r2SCAN predicts that Y4Ni4Ga (C2/m) has an energy above the convex hull of 13 meV/atom, a cohesive energy of 4.68 eV atom⁻¹, a DOS at E_F of 0.72 per eV per atom, a γ_band of 15.21 mJ/(mol K²) and a theoretical density of 6.34 g/cm³. PBEsol+DMFT gives Zr4NiGa (P4/mcc) (at 6 GPa) an electronic specific heat coefficient of 16.032 mJ/(mol K²). r2SCAN gives TbCd (Pm-3m) an energy above the convex hull of 0.0 meV/atom, a DOS at E_F of 1.09 per eV per atom, a γ_band of 5.12 mJ/(mol K²), a theoretical density of 8.63 g/cm³ and a total mag. moment w/o 4f contribution of 0.11 μB per formula unit. r2SCAN gives LiIrSb (P4/nmm) an energy above the convex hull of 0.0 meV/atom, a cohesive energy of 4.23 eV atom⁻¹, a DOS at E_F of 0.46 per eV per atom, a γ_band of 3.24 mJ/(mol K²), a theoretical density of 9.68 g/cm³ and an E_form (SOC) of -0.461 eV atom⁻¹. r2SCAN predicts that Sc2ZrInB (P4/mmm) has an energy above the convex hull of 75 meV/atom, a cohesive energy of 5.00 eV atom⁻¹, a DOS at E_F of 0.24 per eV per atom, a γ_band of 2.85 mJ/(mol K²) and a theoretical density of 5.04 g/cm³. r2SCAN predicts that HfCo2SiC (Cmcm) has an energy above the convex hull of 127 meV/atom, a cohesive energy of 6.12 eV atom⁻¹, a DOS at E_F of 0.32 per eV per atom, a γ_band of 3.80 mJ/(mol K²), a theoretical density of 9.45 g/cm³ and an E_form (SOC) of -0.496 eV atom⁻¹. r2SCAN gives Sc8Co2Bi (C2/m) an energy above the convex hull of 98 meV/atom, a cohesive energy of 4.19 eV atom⁻¹, a DOS at E_F of 0.75 per eV per atom, a γ_band of 19.4 mJ/(mol K²), a theoretical density of 4.73 g/cm³ and an E_form (SOC) of -0.185 eV atom⁻¹. r2SCAN gives Y2Sc6Zr (P6/mmm) an energy above the convex hull of 91 meV/atom, a cohesive energy of 4.14 eV atom⁻¹, a DOS at E_F of 1.28 per eV per atom, a γ_band of 27.18 mJ/(mol K²) and a theoretical density of 3.81 g/cm³. r2SCAN predicts that YRh2PtB (P4/mmm) has an energy above the convex hull of 0.0 meV/atom, a cohesive energy of 6.28 eV atom⁻¹, a DOS at E_F of 0.04 per eV per atom, a γ_band of 0.45 mJ/(mol K²), a theoretical density of 11.15 g/cm³ and an E_form (SOC) of -0.887 eV atom⁻¹. r2SCAN gives NdIr2B2 (Fddd) (remark: 4f levels left out) an energy above the convex hull of 0.0 meV/atom, a DOS at E_F of 0.40 per eV per atom, a γ_band of 4.70 mJ/(mol K²), a theoretical density of 12.17 g/cm³ and an E_form (SOC) of -0.820 eV atom⁻¹. r2SCAN predicts that K2La(NO3)5·2H2O (Fdd2) has a vibrational contribution to the entropy at 50 K of 72 J/(mol K), a vibrational contribution to the entropy at 100 K of 209 J/(mol K), a vibrational contribution to the entropy at 200 K of 426 J/(mol K), a vibrational contribution to the entropy at 298 K of 589 J/(mol K), a vibrational contribution to the entropy at 600 K of 940 J/(mol K) and a vibrational contribution to the entropy at 1000 K of 1253 J/(mol K). r2SCAN gives ZrIrPdGa (F-43m) an energy above the convex hull of 96 meV/atom, a cohesive energy of 5.70 eV atom⁻¹, a DOS at E_F of 0.50 per eV per atom, a γ_band of 4.68 mJ/(mol K²), a theoretical density of 11.78 g/cm³ and an E_form (SOC) of -0.750 eV atom⁻¹. harmonic phonons in HSE06 (as a correction to r²SCAN's) gives NaGaGe2O6 clinopyroxene a vibrational entropy at 298 K (HSE06) of 188 J/(mol K), a heat capacity at 298 K in the harmonic approximation (HSE06) of 183 J/(mol K), a high-to-low edge ratio of the lowest-lying vibrational band gap with the HSE06 hybrid functional (1 for a gapless spectrum) of 1.23, a HSE06 highest zone-center phonon frequency without the non-analytical correction of 947 cm^-1, a largest imaginary phonon frequency (HSE06, given as negative, 0 if none) of 0 cm^-1 and a lowest HSE06 optical phonon frequency at Γ (negative if imaginary) of 95 cm^-1. r2SCAN predicts that ZrFe6Ge6 (Immm) has an energy above the convex hull of 17 meV/atom, a cohesive energy of 4.57 eV atom⁻¹, a DOS at E_F of 0.36 per eV per atom, a γ_band of 11.0 mJ/(mol K²) and a theoretical density of 7.92 g/cm³. r2SCAN predicts that ScCo2Si2 (I4/mmm) has a vibrational contribution to the entropy at 50 K of 3.5 J/(mol K), a vibrational contribution to the entropy at 100 K of 22.0 J/(mol K), a vibrational contribution to the entropy at 200 K of 68.5 J/(mol K), a vibrational contribution to the entropy at 298 K of 107.5 J/(mol K), a vibrational contribution to the entropy at 600 K of 187.0 J/(mol K) and a vibrational contribution to the entropy at 1000 K of 249.0 J/(mol K). r2SCAN predicts that AuSi2As4 (I-42m) has an energy above the convex hull of 122 meV/atom, a cohesive energy of 3.46 eV atom⁻¹, a DOS at E_F of 0.42 per eV per atom, a γ_band of 6.86 mJ/(mol K²), a theoretical density of 6.03 g/cm³ and an E_form (SOC) of 0.001 eV atom⁻¹. r2SCAN predicts that YZrIn2 (P4/mmm) has an energy above the convex hull of 38 meV/atom, a cohesive energy of 4.14 eV atom⁻¹, a DOS at E_F of 0.65 per eV per atom, a γ_band of 6.08 mJ/(mol K²) and a theoretical density of 7.12 g/cm³. PBEsol+DMFT gives Zr2CrZn (P4/mmm) an electronic specific heat coefficient of 14.016 mJ/(mol K²). r²SCAN+rVV10 gives C2H3O3PPb (R-3) a C_V at 50 K of 41 J/(mol K), a C_V at 100 K of 72 J/(mol K), a C_V at 200 K of 108 J/(mol K), a C_V at 298 K of 134 J/(mol K), a C_V at 600 K of 183 J/(mol K) and a C_V at 1000 K of 212 J/(mol K). PBEsol+DMFT predicts that HfZr2Ni4Ge4 (Immm) (+1% [100] uniaxial strain) has an electronic specific heat coefficient of 11.20 mJ/(mol K²). r2SCAN gives Nb6MnAl (Pm-3) an energy above the convex hull of 0.0 meV/atom, a cohesive energy of 5.82 eV atom⁻¹, a DOS at E_F of 0.65 per eV per atom, a γ_band of 12.24 mJ/(mol K²) and a theoretical density of 7.69 g/cm³. r2SCAN predicts that Ca3Ga4Al7 (C2/m) has an energy above the convex hull of 35 meV/atom, a cohesive energy of 3.39 eV atom⁻¹, a DOS at E_F of 0.24 per eV per atom, a γ_band of 8.0 mJ/(mol K²) and a theoretical density of 3.58 g/cm³. r2SCAN predicts that Au2InTe (P4/mmm) has an energy above the convex hull of 129 meV/atom, a cohesive energy of 2.99 eV atom⁻¹, a DOS at E_F of 0.37 per eV per atom, a γ_band of 3.48 mJ/(mol K²), a theoretical density of 11.2 g/cm³ and an E_form (SOC) of -0.098 eV atom⁻¹. PBEsol+DMFT predicts that TiCd2Sn (P4/mmm) has an electronic specific heat coefficient of 5.900 mJ/(mol K²).